formula; space group; method; average volume per atom [Å3/atom]
Ca2Pd2InSn3; Cm; PET-OMat-S (machine-learned potential); 23.6